DFT (r2SCAN) predicts that Hf4NiAuP2 [Pm] has an E_above_hull of 87 meV per atom, an atomization energy per atom of 5.98 eV per atom, a DOS at the Fermi level of 0.55 per eV per atom, a band value of the electronic specific heat coefficient of 10.32 mJ/(mol K²), a density of 12.44 g/cm^3 and a DFT+SOC formation energy of -0.956 eV per atom. DFT (r2SCAN) predicts that Zr4ZnC2S [P-6m2] has an E_above_hull of 60 meV per atom, an atomization energy per atom of 6.37 eV per atom, a DOS at the Fermi level of 0.56 per eV per atom, a band value of the electronic specific heat coefficient of 10.48 mJ/(mol K²) and a density of 6.18 g/cm^3.